Calculated properties

Task: estimate the HSE result for a HfTi<sub>2</sub>N(100) slab (Cmmm) (6.8 Å thick).
Answer: density of electronic states g(E) within roughly 0.2 eV on either side of the Fermi level 0.635 states/eV per atom

Task: estimate the HSE result for In on Hf's site next to In on Hf's site in monoclinic HfO2 (P21/c).
Answer: metastable E(0/−) - E<sub>VBM</sub> 1.68 eV, metastable E<sub>CBM</sub> - E(0/−) 4.00 eV, metastable E(−/2−) - E<sub>VBM</sub> 0.90 eV and metastable E<sub>CBM</sub> - E(−/2−) 4.78 eV

Task: estimate the r²SCAN result for MnRhGe (Pnma).
Answer: ΔE<sub>f</sub> -0.51 eV atom⁻¹

Q: What does r²SCAN give for Sc<sub>3</sub>ZrO<sub>6</sub> (P2<sub>1</sub>/m)?
A: The ΔE<sub>f</sub> is -3.67 eV atom⁻¹.

Q: What does r²SCAN give for V<sub>2</sub>Co<sub>3</sub>Si (P6<sub>3</sub>/mmc)?
A: The size of the Co NMR quadrupolar coupling C<sub>Q</sub> is 50.2 MHz, the highest pure quadrupole resonance frequency of cobalt is 10.6 MHz, the zz component of the Si electric-field-gradient tensor in its principal axis system is -3.03 ×10²¹ V/m² and the asymmetry parameter of the electric field gradient at Si is 0.00.

Q: What does HSE give for LuSbO<sub>4</sub> (I4<sub>1</sub>/amd) (fixed LuVO<sub>4</sub> cell)?
A: The elastic stiffness coefficient c<sub>44</sub> is 52.05 GPa, the VRH Poisson's ratio is 0.380, the polycrystalline longitudinal elastic wave velocity v<sub>l</sub> is 6.104 km/s, the speed of sound (shear waves, polycrystal) is 2.686 km/s and the Debye temperature from elastic constants is 385.0 K.

Task: estimate the HSE result for SrNb<sub>2</sub>O<sub>4</sub> (Pbcm).
Answer: calculated minimum direct energy gap 2.22 eV

Q: What does r2SCAN+rVV10 give for 1L-CF/1L-HfS<sub>2</sub>?
A: The interlayer binding energy is 13.3 meV/Å², the interlayer spacing is 2.97 angstrom and the potential step due to the interface dipole is -0.0654 eV.

Q: What does r²SCAN give for Sr<sub>2</sub>Pt<sub>3</sub>Ga<sub>5</sub> (Ibam)?
A: The Pt–Ga nearest-neighbor distance is 2.53 angstrom and the Sr–Ga nearest-neighbor distance is 3.20 angstrom.

Task: estimate the GGA-PBEsol result for Y2CoNi3Si4 (P-4m2) (+0.5% biaxial strain in the (100) plane).
Answer: atomic volume 14.4 Å³ per atom

Q: What does r²SCAN give for UZrRh6 (P4/mmm)?
A: The ε<sub>2</sub>^inter(0.5 eV) is 43, the ε<sub>2</sub>^inter(0.75 eV) is 42, the ε<sub>2</sub>^inter(1 eV) is 46, the ε<sub>2</sub>^inter(1.25 eV) is 44, the ε<sub>2</sub>^inter(1.5 eV) is 35 and the ε<sub>2</sub>^inter(2 eV) is 20.

Task: estimate the HSE result for Si on O's site in amorphous Ta2O5 (mean over sites) (remark: this method missed its lab check; a learned potential made the glass).
Answer: E<sub>vert</sub>(-2→-1) referenced to the valence band maximum 3.25 eV and vertical defect level below E<sub>c</sub>, charge state -2 to -1 1.64 eV